First-principles data

TiRhAs in #189 | DFT (r2SCAN) | Vzz at the Ti nucleus -1.89 ×10²¹ V/m² | Ti quadrupolar asymmetry parameter ηQ 0.70 | magnitude of the Ti quadrupole coupling constant 11.3 MHz | highest pure quadrupole resonance frequency of titanium 2.29 MHz | Vzz at the Rh nucleus -4.53 ×10²¹ V/m² | Rh quadrupolar asymmetry parameter ηQ 0.54
gamma-nitrogen | r2SCAN+rVV10 | Vzz at the N nucleus -11.5 ×10²¹ V/m² | N quadrupolar asymmetry parameter ηQ 0.00 | magnitude of the N quadrupole coupling constant 5.68 MHz | highest pure quadrupole resonance frequency of nitrogen 4.26 MHz
NaCd₂AlSe₄ in #121 | r2SCAN+rVV10 | Vzz at the Na nucleus 1.03 ×10²¹ V/m² | Na quadrupolar asymmetry parameter ηQ 0.00 | magnitude of the Na quadrupole coupling constant 2.58 MHz | highest pure quadrupole resonance frequency of sodium 1.29 MHz | Vzz at the Cd nucleus 3.65 ×10²¹ V/m² | Cd quadrupolar asymmetry parameter ηQ 0.00
BaAu3As in I4mm | DFT (r2SCAN) | Vzz at the Ba nucleus -2.00 ×10²¹ V/m² | Ba quadrupolar asymmetry parameter ηQ 0.00 | magnitude of the Ba quadrupole coupling constant 11.4 MHz | highest pure quadrupole resonance frequency of barium 5.71 MHz | Vzz at the As nucleus 7.35 ×10²¹ V/m² | As quadrupolar asymmetry parameter ηQ 0.00
K2TcBr2F4 in C2/m | DFT (r2SCAN) | Vzz at the K nucleus -1.51 ×10²¹ V/m² | K quadrupolar asymmetry parameter ηQ 0.18 | magnitude of the K quadrupole coupling constant 2.20 MHz | highest pure quadrupole resonance frequency of potassium 1.10 MHz | Vzz at the Tc nucleus 12.7 ×10²¹ V/m² | Tc quadrupolar asymmetry parameter ηQ 0.22
Sc₂CrRh₉ in #123 | DFT (r2SCAN) | Vzz at the Sc nucleus 0.12 ×10²¹ V/m² | Sc quadrupolar asymmetry parameter ηQ 0.00 | magnitude of the Sc quadrupole coupling constant 0.638 MHz | highest pure quadrupole resonance frequency of scandium 0.137 MHz | Vzz at the Cr nucleus -0.41 ×10²¹ V/m² | Cr quadrupolar asymmetry parameter ηQ 0.00
NbW₄Cr in #123 | DFT (r2SCAN) | Vzz at the Nb nucleus 3.30 ×10²¹ V/m² | Nb quadrupolar asymmetry parameter ηQ 0.00 | magnitude of the Nb quadrupole coupling constant 25.5 MHz | highest pure quadrupole resonance frequency of niobium 4.26 MHz | Vzz at the Cr nucleus -1.63 ×10²¹ V/m² | Cr quadrupolar asymmetry parameter ηQ 0.00
FeZn5 in Cm | DFT (r2SCAN) | Vzz at the Fe nucleus 2.02 ×10²¹ V/m² | Fe quadrupolar asymmetry parameter ηQ 0.49
BaSr₇Mn₂Ti₆O₂₄ in #38 | r2SCAN+U | Vzz at the Ba nucleus 0.54 ×10²¹ V/m² | Ba quadrupolar asymmetry parameter ηQ 0.50 | magnitude of the Ba quadrupole coupling constant 3.08 MHz | highest pure quadrupole resonance frequency of barium 1.61 MHz | Vzz at the Mn nucleus 3.74 ×10²¹ V/m² | Mn quadrupolar asymmetry parameter ηQ 0.03
K₂NaCrBr₆ in #14 | r2SCAN+U+rVV10 | Vzz at the K nucleus -0.68 ×10²¹ V/m² | K quadrupolar asymmetry parameter ηQ 0.28 | magnitude of the K quadrupole coupling constant 0.994 MHz | highest pure quadrupole resonance frequency of potassium 0.503 MHz | Vzz at the Na nucleus 0.102 ×10²¹ V/m² | Na quadrupolar asymmetry parameter ηQ 0.77
Li₇Pb₂ in #164 | DFT (r2SCAN) | Vzz at the Pb nucleus -5.56 ×10²¹ V/m² | Pb quadrupolar asymmetry parameter ηQ 0.00
CsNaHgTe₂ in #119 | r2SCAN+rVV10 | Vzz at the Cs nucleus 0.22 ×10²¹ V/m² | Cs quadrupolar asymmetry parameter ηQ 0.00 | magnitude of the Cs quadrupole coupling constant 0.019 MHz | highest pure quadrupole resonance frequency of cesium 0.004 MHz | Vzz at the Na nucleus -0.25 ×10²¹ V/m² | Na quadrupolar asymmetry parameter ηQ 0.00